{"compound": "film of ZnGeO3 (0001) on cubic CdS (111)A", "method": "r²SCAN+rVV10", "ideal work of separation (W_sep) [J/m^2]": 1.04, "shortest interatomic distance across the interface [Å]": 2.30, "interface dipole Δ [eV]": 0.0478}
{"compound": "Ag5Se", "space_group": "P-62m", "method": "r2SCAN meta-GGA", "silver 4d occupation number per atom": 9.9, "occupied Ag 4d band centre relative to EF [eV]": -4.71, "selenium 4p occupation number per atom": 4.8, "occupied Se 4p band centre relative to EF [eV]": -3.94}
{"compound": "Sr2Ni4Mg3Zn3", "space_group": "P2/m", "method": "HISS", "theoretical VBM–CBM gap [eV]": 0.00}
{"compound": "YZn2Al3", "space_group": "C2/m", "method": "r2SCAN meta-GGA", "N(EF) [per eV per atom]": 0.34}
{"compound": "Ba2SrO3", "space_group": "Immm", "system": "holes", "method": "r²SCAN+SOC", "600 K Seebeck coefficient when doped to 1e+18 carriers per cubic centimeter [μV K⁻¹]": 759, "600 K Seebeck coefficient when doped to 1e+19 carriers per cubic centimeter [μV K⁻¹]": 561, "600 K Seebeck coefficient when doped to 1e+20 carriers per cubic centimeter [μV K⁻¹]": 363, "600 K Seebeck coefficient when doped to 1e+21 carriers per cubic centimeter [μV K⁻¹]": 165}
{"compound": "LiTlSrCl4", "space_group": "P21/m", "method": "HSE06 hybrid DFT", "theoretical VBM–CBM gap [eV]": 5.44}
{"compound": "Ca2RhTaO6", "space_group": "P21/c", "method": "r2SCAN meta-GGA", "elastic stiffness C46 [GPa]": -5.8}
{"compound": "P63mc Ru7B3(10-10) on I41/amd YSi2(001)", "method": "r²SCAN+rVV10", "ideal work of separation (W_sep) [J/m^2]": 4.30, "shortest interatomic distance across the interface [Å]": 2.10, "contact potential Vc [eV]": 0.277}
{"compound": "Mg4SnSe6", "space_group": "Cc", "system": "H at an interstitial site (H_{i})", "method": "HSE06 hybrid DFT", "(+/−) charge transition level above the VBM [eV]": 1.87, "(+/−) charge transition level below the CBM [eV]": 0.81}
{"compound": "YbAgGa2", "space_group": "Pnma", "method": "r2SCAN meta-GGA", "absorption cross section per unit volume of a small sphere in water from 400 to 700 nm [μm²/μm³]": 11, "absorption cross section per unit volume of a small sphere in water from 700 to 1350 nm [μm²/μm³]": 5.0}
{"compound": "ZrTiSbP", "space_group": "P63mc", "method": "r2SCAN meta-GGA", "reflectivity at 450 nm [%]": 46, "reflectivity at 550 nm [%]": 46, "reflectivity at 633 nm [%]": 49, "reflectivity at 650 nm [%]": 48}
{"compound": "CdInIBr4", "space_group": "C2/m", "method": "r²SCAN+rVV10", "hull distance [meV atom⁻¹]": 127, "cohesive energy [eV per atom]": 2.45, "D_calc [g/cm3]": 4.05, "formation energy with SOC [eV per atom]": -0.821}
{"compound": "Tb3ONSe2", "space_group": "C2/m", "system": "F at the O position (FO)", "method": "DD-RSH-CAM", "remark": "4f levels left out", "(+/0) charge transition level above the VBM [eV]": 3.23, "(+/0) charge transition level below the CBM [eV]": 0.06}
{"compound": "AgMnO2", "space_group": "C2/m", "method": "r²SCAN+U", "avg. Bader charge (Ag) [e]": 0.53, "avg. Bader charge (Mn) [e]": 1.82, "avg. Bader charge (O) [e]": -1.18}
{"compound": "amorphous SiO2/largely crystalline HfO2 with an oxide layer of 50% Gd and 50% La", "method": "r²SCAN with HSE06's opening", "remark": "a learned potential made the glass; 4f levels left out", "theoretical energy gap of the slab [eV]": 5.041}
{"compound": "TlNiAu2O6", "space_group": "C2/c", "method": "r²SCAN+U", "electron effective mass me* at 11° to [101] [m_e]": 1.6, "electron mass parallel to the b-axis [m_e]": 3.2, "effective electron mass at 26° to the c direction [m_e]": 5.7}
{"compound": "C15 TaCo2(100) surface", "system": "terminated by Ta over 2 Co and, on the other side, terminated by 2 Co over Ta", "method": "r2SCAN meta-GGA", "mean specific surface energy [J/m^2]": 2.95, "mean surface stress (fxx + fyy)/2 (tension positive) [N/m]": 2.1}
{"compound": "SrBi2O4", "space_group": "C2/m", "system": "interstitial O", "method": "r²SCAN+rVV10 with HSE06 band edges", "full width at half maximum of the emission band at 300 K for hole capture at charge -1 [eV]": 0.57}
{"compound": "ScPdCu4", "space_group": "F-43m", "method": "r2SCAN meta-GGA", "shortest Cu–Cu distance [Å]": 2.41, "nearest-neighbour Pd–Cu distance [Å]": 2.84, "nearest-neighbour Sc–Cu distance [Å]": 2.84}
{"compound": "C15 YPt2", "method": "r2SCAN meta-GGA", "electric field gradient (EFG) Vzz at yttrium nuclei [×10²¹ V/m²]": 0.00}
{"compound": "Mg2HgS3", "space_group": "Fdd2", "method": "r2SCAN meta-GGA", "D_calc [g/cm3]": 4.04, "energy above the convex hull of competing phases [meV atom⁻¹]": 34, "cohesive energy [eV per atom]": 3.29}
{"compound": "CaBiCr2O8(110) surface", "space_group": "I-4m2", "system": "terminated by 2 O over CaCr", "method": "r2SCAN meta-GGA", "work function [eV]": 5.01}
{"compound": "Lu2O2(O2)", "space_group": "C2/m", "system": "electron transport", "method": "HSE06+SOC", "peak relaxation-time-normalized power factor at 300 K [×10¹⁰ W/(m K² s)]": 37, "peak relaxation-time-normalized power factor at 600 K [×10¹⁰ W/(m K² s)]": 62, "peak relaxation-time-normalized power factor at 900 K [×10¹⁰ W/(m K² s)]": 77}
{"compound": "ZnAs2O4", "space_group": "P21/c", "system": "F on O's site, site 4e at 0.5 0.24 0.69", "method": "r²SCAN+rVV10 with HSE06 band edges", "unpaired-spin count for q = +1": 0.00, "unpaired-spin count for q = 0": 1, "unpaired-spin count for q = -1": 0.00}